Calculated properties

Within r2SCAN, MgBeS₂ (space group Cm, #8) is found to have a refractive index n for polarisation along θ = 57° from z, φ = 0° from x of 2.080, a refractive index n for polarisation along θ = 33° from z, φ = 180° from x of 2.087 and a refractive index for polarisation parallel to the b-axis of 2.091.
CdC₂H₃PO₃·H₂O (space group Pmn2₁, #31) was studied in r2SCAN, where its refractive index for polarisation parallel to the a-axis equals 1.615, its refractive index for polarisation parallel to the b-axis equals 1.689 and its refractive index for polarisation parallel to the c-axis equals 1.717.
Within r2SCAN, Zn₂TeS (space group P-4m2, #115) is found to have a refractive index n_⊥ for polarisation normal to c of 2.595 and a refractive index for polarisation parallel to the c-axis of 2.591.
Within r2SCAN and r2SCAN+rVV10, InAlP2Se8 (space group P222) is found to have a refractive index for polarisation parallel to the a-axis of 2.276, a refractive index for polarisation parallel to the b-axis of 2.269 and a refractive index for polarisation parallel to the c-axis of 2.212.
HgP2 (space group R3m) was studied in r2SCAN, where its refractive index n_⊥ for polarisation normal to c equals 4.434 and its refractive index for polarisation parallel to the c-axis equals 3.322.
SmPO4 (space group P6422) was studied in r2SCAN, where its refractive index n_⊥ for polarisation normal to c equals 1.634 and its refractive index for polarisation parallel to the c-axis equals 1.731.
MgZrWO₆ (space group P4₂nm, #102) was studied in r2SCAN, where its refractive index n_⊥ for polarisation normal to c equals 2.180 and its refractive index for polarisation parallel to the c-axis equals 2.252.
Within r2SCAN, Ag₂CdSiSeS₃ (space group Cm, #8) is found to have a refractive index for polarisation parallel to the b-axis of 2.452, a refractive index n for polarisation along θ = 50° from z, φ = 180° from x of 2.482 and a refractive index n for polarisation along θ = 40° from z, φ = 0° from x of 2.515.